{"formula": "Cs2AgSbSe4", "sg": "P-1", "case": "temperature: 300", "xc": "Boltzmann equation in r2SCAN+rVV10", "mean width of the phonons, as a share of their frequency, at 300 K by the Boltzmann equation in r2SCAN [%]": 10.61}